DFT results

SnGe2 (P3m1) | GFN1-xTB (tight binding) | cell volume (6 atoms): 161.4 Å³ | volume per atom: 26.90 Å³
CrFe2Zn (Cmm2) | r2SCAN | cell volume (Z = 2): 95.92 Å³
NiAl3Si2O10 (Pnn2) | r2SCAN | cell volume (32 atoms): 345.9 Å³
ZrTi2MoZn2 (Cmmm) | HSE06 | cell volume: 200.2 Å³ | number of atoms in the cell: 12
PuIr2 (Fd-3m) | r2SCAN | cell volume: 432.5 Å³ | number of formula units Z: 8
BaIn2SiS6 (Cc) | r²SCAN+rVV10 | cell volume: 997.2 Å³ | number of atoms in the cell: 40 | volume per atom: 24.93 Å³
ferroelectric LiTaO3 (R3c) | LDA | cell volume (hexagonal axes, Z = 6): 305.6 Å³
CdSn3S3Te (Pmm2) | PBEsol | cell volume (Z = 1): 197.5 Å³
sodium hexafluoroarsenate(V) (Fm-3m) | r²SCAN+rVV10 | cell volume: 503.0 Å³ | number of formula units Z: 4
ZrTa2C3 (P-3m1) | PBEsol | cell volume: 137.9 Å³ | number of atoms in the cell: 12
Pt2CoAl (P4/mmm) | HSE06 | cell volume: 55.97 Å³ | number of formula units Z: 1
MgHg2Be2Se5 (I-4m2) | PET-OMAD-S (machine-learned potential) | cell volume: 459.4 Å³ | number of atoms in the cell: 20
CsPd3PbTe2 (R-3m) | r2SCAN | cell volume (hexagonal axes, 21 atoms): 689.2 Å³ | volume per atom: 32.82 Å³
Ca3GaN (Pm-3m) | LDA | cell volume: 108.9 Å³ | number of atoms in the cell: 5
ordered PbGe4Se1.5S0.5Te3 (Cm) | PBEsol | cell volume: 1017 Å³ | number of atoms in the cell: 40 | volume per atom: 25.41 Å³
CuFe2Si (Fm-3m) | LDA | cell volume (16 atoms): 165.8 Å³ | volume per atom: 10.36 Å³
molybdic anhydride (P6_322) | LDA+U | cell volume: 90.82 Å³ | number of formula units Z: 2
BeMg2SeS2 (Cm) | HSE06 | cell volume: 500.7 Å³ | number of formula units Z: 4
LiBi2 (Cmcm) | PBEsol | cell volume (12 atoms): 321.2 Å³
TiNbC (R3m) | r2SCAN | cell volume (hexagonal axes): 123.2 Å³ | number of formula units Z: 3
MoZr2TiSi8 (Amm2) | MACE-MPA-0 (machine-learned potential) | cell volume (24 atoms): 371.2 Å³
K2LiF3 (C2/c) | PBEsol+D3(BJ) | cell volume: 359.3 Å³ | number of atoms in the cell: 24
Ti5Co3 (P4/mmm) | PET-OMat-S (machine-learned potential) | cell volume (8 atoms): 112.2 Å³
Rb4TiO4 (P-1) | r2SCAN | cell volume (Z = 2): 385.7 Å³
InP6N11 (C2/m) | r²SCAN+rVV10 | cell volume (Z = 2): 377.6 Å³ | volume per atom: 10.49 Å³
Hf6Cu8Be15 (Fm-3m) | r2SCAN | cell volume (116 atoms): 1341 Å³ | volume per atom: 11.56 Å³
Ba2ZnAs2 (Ibam) | PBEsol | cell volume: 592.1 Å³ | number of formula units Z: 4
Ta8AlGaGe2 (P422) | HISS+SOC | cell volume: 199.6 Å³ | number of formula units Z: 1
HfZrNi2Sn2 (Pm) | r2SCAN | cell volume: 452.9 Å³ | number of formula units Z: 4
FeCoIn (P3m1) | PBEsol | cell volume (Z = 2): 81.15 Å³ | volume per atom: 13.52 Å³
Cd3HgS4 (Amm2) | Stillinger-Weber (force field) | cell volume: 398.6 Å³ | number of formula units Z: 2
Ta2Re2S7Te (P3m1) | vdW-DF3-opt1 | cell volume (12 atoms): 228.9 Å³